First-principles data

In₄Al₂NAs₅ in No. 6 / r2SCAN / unit cell volume 288.9 Å³ / number of formula units Z 1 / volume per atom 24.07 Å³
Fe₂CoMn₂Ni in No. 99 / MACE-MPA-0 (machine-learned potential) / unit cell volume 65.60 Å³ / number of atoms in the cell 6 / volume per atom 10.93 Å³
Cs₂GeF₂Cl₄ in No. 139 / r2SCAN / unit cell volume (18 atoms) 512.0 Å³
PaNiAg₄ in No. 63 / r2SCAN / unit cell volume (Z = 24) 2532 Å³
LaIrPtSi2 in P4/nmm / PBEsol / unit cell volume 175.1 Å³ / number of formula units Z 2
VS₅ in No. 15 / r2SCAN+rVV10 / unit cell volume 476.4 Å³ / number of atoms in the cell 24
Ta2Pt9Ag in P4/mmm / r2SCAN / unit cell volume 187.8 Å³ / number of formula units Z 1
Mn₇F₁₂ in No. 148 / HSE06 / unit cell volume (hexagonal axes) 856.1 Å³ / number of formula units Z 3 / volume per atom 15.02 Å³
Fe2Co3Pt3 in Fmmm / PBEsol / unit cell volume (32 atoms) 403.7 Å³
1T-PtS₂ in No. 164 / PET-OMat-S+D3(BJ) (machine-learned potential) (remark: doubtful: it relaxed to a cell whose proportions differ from the given one's by over 8%) / unit cell volume 51.76 Å³ / number of formula units Z 1
ordered BaHf₀.₅Zr₀.₅O₃ in No. 123 / r2SCAN / unit cell volume (10 atoms) 147.2 Å³ / volume per atom 14.72 Å³
CsRbAgBi in No. 40 / r2SCAN / unit cell volume 677.7 Å³ / number of formula units Z 4 / volume per atom 42.35 Å³
Cs4RbBr5 in Immm / r2SCAN+rVV10 / unit cell volume 913.8 Å³ / number of formula units Z 2
CdHg3S4 in Fmm2 / Stillinger-Weber (force field) / unit cell volume 801.8 Å³ / number of formula units Z 4
RbLi₅Bi₂ in No. 156 / SG4 / unit cell volume 213.4 Å³ / number of formula units Z 1
Ni₂Ta₉S₆ in No. 189 / r2SCAN+rVV10 / unit cell volume (17 atoms) 298.7 Å³
Cu3MgV4O14 in P1 / r2SCAN+U+rVV10 / unit cell volume (22 atoms) 288.4 Å³ / volume per atom 13.11 Å³
AgYS₂ in No. 166 / PBE / unit cell volume (hexagonal axes) 327.5 Å³ / number of atoms in the cell 12 / volume per atom 27.29 Å³
ordered Hg₀.₂Zn₀.₈S₀.₂Se₀.₈ in No. 160 / MACE-MPA-0 (machine-learned potential) / unit cell volume (hexagonal axes, 30 atoms) 728.7 Å³
CsYMnCl₆ in No. 149 / HSE06 / unit cell volume 311.9 Å³ / number of atoms in the cell 9
Ti₂WAl₃ in No. 65 / LDA / unit cell volume (12 atoms) 180.0 Å³
CdHgZnS3 in P3m1 / Stillinger-Weber (force field) / unit cell volume (Z = 1) 138.6 Å³
Ba₂NiCu in No. 194 / r2SCAN / unit cell volume (Z = 2) 274.5 Å³ / volume per atom 34.31 Å³
Y₄AsP₂ in No. 15 / r2SCAN / unit cell volume 724.9 Å³ / number of atoms in the cell 28
Y₂PTe in No. 166 / r2SCAN / unit cell volume (hexagonal axes) 311.4 Å³ / number of atoms in the cell 12
Pd₂PtAl₃ in No. 123 / optB88-vdW / unit cell volume 87.65 Å³ / number of atoms in the cell 6
In₂S₃ in No. 148 / r2SCAN / unit cell volume (hexagonal axes) 692.7 Å³ / number of atoms in the cell 30
BaRh₂P₂ in No. 139 / r2SCAN / unit cell volume (Z = 2) 198.3 Å³
In2AlAsN2 in Cm / PET-MAD-S 1.6 (machine-learned potential) / unit cell volume 404.6 Å³ / number of atoms in the cell 24
Tb₅Fe₆Pb₁₈ in No. 216 / PBE / unit cell volume (Z = 4) 2936 Å³ / volume per atom 25.31 Å³
Rb2YScSe3S in Pm / PBEsol / unit cell volume (8 atoms) 218.6 Å³
RbBa2O6At in R-3 / PET-MAD-S 1.6 (machine-learned potential) / unit cell volume (hexagonal axes, 30 atoms) 550.5 Å³ / volume per atom 18.35 Å³